DFT results

With PBEsol, we obtain for Sr2NiWO6 (space group I4/m) (+1% uniaxial strain along [001]) a total magnetic moment per atom of 0.2 μB/atom.